DFT results

Li3Au3HF5 in #8 / DFT-PBEsol / formation energy from the elements: -1.60 eV per atom
Rb2TiI4F2 in C2/m / r2SCAN+rVV10 / electron effective mass: 2.50 m_e
Sr2Cu2ThSe5 in #12 / DFT-HSE06 / calculated Eg^dir: 1.47 eV
Cr2AlB6 in #191 / DFT-r2SCAN / ε2^inter(0.5 eV): 37 / ε2^inter(0.75 eV): 30 / ε2^inter(1 eV): 35 / ε2^inter(1.25 eV): 36 / ε2^inter(1.5 eV): 22 / ε2^inter(2 eV): 19
CoMnN2 in #122 / r2SCAN with spin–orbit coupling / m_orb(Co) for M ∥ c: 0.067 μB / m_orb(Mn) for M ∥ c: -0.006 μB / Co orbital moment for magnetization along the a axis: 0.060 μB / Mn orbital moment for magnetization along the a axis: -0.005 μB
CaAl2As2 in #194 / evGW0@r2SCAN / calculated band gap Eg: 1.02 eV
YScIn6 in #123 / DFT-r2SCAN / 300 K lattice-scattering resistivity in the basal plane: 20.38 μΩ·cm / c-axis resistivity due to electron-phonon scattering at 300 K: 20.16 μΩ·cm / λe-ph: 0.526 / electronic mean free path ℓ at 300 K: 6.168 nm
BaCaSn in #62 / AMSET without the carriers' screening of phonons (r2SCAN's bands fitted to HSE06's, with spin-orbit coupling) / POP share of the total hole scattering rate at 900 K (pure crystal): 90 % / AMSET peak σS² along the most favorable axis divided by σS² along the least favorable axis at equal p-type doping and 900 K: 5.9 / maximum p-type power factor along the best axis at 900 K from AMSET: 10.7 μW/(cm K²) / σ (p = 10¹⁹ cm⁻³, 900 K, AMSET): 10 S/cm / μp from AMSET at 900 K and 10¹⁹ holes/cm³: 4 cm2/V·s
silicon hexaboride in #221 / SCAN (remark: from a calculation that gave no moduli) / elastic constant C11: 429 GPa / elastic constant C12: 19.5 GPa / elastic constant C13: 19.5 GPa / elastic constant C33: 429 GPa / elastic constant C44: -14.4 GPa / elastic constant C66: -14.4 GPa
Sr5Fe4WO15 in #12 / r2SCAN+U / G: 86.1 GPa / elastic modulus: 219 GPa / Poisson coefficient: 0.27 / theoretical density: 6.03 g/cm³ / B: 162 GPa / universal anisotropy factor AU: 0.27
W2MoTe6 in #156 / r2SCAN+rVV10 / dNN(Mo–Te): 2.72 Å / dNN(W–Te): 2.72 Å
NiIr2Te4 in #227 / DFT-r2SCAN / unscreened plasma energy of the conduction electrons: 1.73 eV / lowest plasmon energy: 19.24 eV / solar-weighted absorptance of an optically thick sample: 51 % / fraction of daylight transmitted by a 10-nm-thick film: 26 % / absorptive part ε2 of the interband dielectric function averaged from 800 to 2500 nm: 34
Tl2WOCl5 in #107 / r2SCAN+U+rVV10 / dNN(W–O): 1.71 Å / dNN(W–Cl): 2.40 Å / dNN(Tl–Cl): 3.36 Å
ordered CdSe0.25S0.75 in #31, free carriers (electrons) / r2SCAN with spin–orbit coupling / thermoelectric power at 300 K and a carrier density of 1e+18 cm⁻³: -250 μV/K / thermoelectric power at 300 K and a carrier density of 1e+19 cm⁻³: -92 μV/K / thermoelectric power at 300 K and a carrier density of 1e+20 cm⁻³: -25 μV/K
MgCo6P4 in #187, S substitutional on P (9-fold site), 1 in 12 / PBEsol+DMFT / maximum PM-phase persistent d-shell moment: 0.168 μB / maximum instantaneous local moment of a d shell: 1.374 μB
Ag6In5Ga in #71 / DFT-r2SCAN / Fermi-level DOS projected onto Ag 4d orbitals (per eV per Ag atom): 0.051 / Fermi-level DOS projected onto In 5s orbitals (per eV per In atom): 0.12 / Fermi-level DOS projected onto In 5p orbitals (per eV per In atom): 0.31 / Fermi-level DOS projected onto Ga 4s orbitals (per eV per Ga atom): 0.11 / Fermi-level DOS projected onto Ga 4p orbitals (per eV per Ga atom): 0.32